First-principles data

K4HBrCl2 in P2/m by r²SCAN+rVV10 -> unit-cell volume 242.2 Å³, number of formula units Z 1